crystal; symmetry; theory; volume of the conventional unit cell [Å³]; number of atoms in the cell; volume per atom [Å³]
ZrHfSr2O6; Pmm2, #25; MACE-MPA-0 (machine-learned potential); 145.7; 10; 14.57